{"formula": "Ba4CaCl10", "sg": "R-3m, rhombohedral", "xc": "r2SCAN+rVV10", "electrons per atom (filled shells, Ba 5p)": 6.0, "band centre from the valence band top (filled shells, Ba 5p) [eV]": -10.64, "electrons per atom (filled shells, Cl 3p)": 5.8, "band centre from the valence band top (filled shells, Cl 3p) [eV]": -1.41}
{"formula": "Ga5P3SSe2", "sg": "Pmm2, orthorhombic", "xc": "r2SCAN meta-GGA", "electrons per atom (filled shells, Ga 4s)": 1.0, "band centre from the valence band top (filled shells, Ga 4s) [eV]": -7.35, "electrons per atom (filled shells, Ga 4p)": 1.8, "electrons per atom (filled shells, P 3p)": 3.7, "band centre from the valence band top (filled shells, P 3p) [eV]": -3.29, "electrons per atom (filled shells, Se 4p)": 4.4}
{"formula": "NbO9P3", "sg": "Cc, monoclinic", "xc": "r2SCAN meta-GGA", "electrons per atom (filled shells, Nb 4d)": 3.1, "band centre from the valence band top (filled shells, Nb 4d) [eV]": -3.29, "electrons per atom (filled shells, P 3p)": 0.8, "band centre from the valence band top (filled shells, P 3p) [eV]": -8.49, "electrons per atom (filled shells, O 2p)": 4.6, "band centre from the valence band top (filled shells, O 2p) [eV]": -6.77}
{"formula": "CoGa2LaRu", "sg": "I-4m2, tetragonal", "xc": "r2SCAN meta-GGA", "electrons per atom (filled shells, Ru 4d)": 7.5, "band centre from the Fermi level (filled shells, Ru 4d) [eV]": -1.97, "electrons per atom (filled shells, Ga 4s)": 1.1, "band centre from the Fermi level (filled shells, Ga 4s) [eV]": -6.77, "electrons per atom (filled shells, Ga 4p)": 2.2, "band centre from the Fermi level (filled shells, Ga 4p) [eV]": -2.62}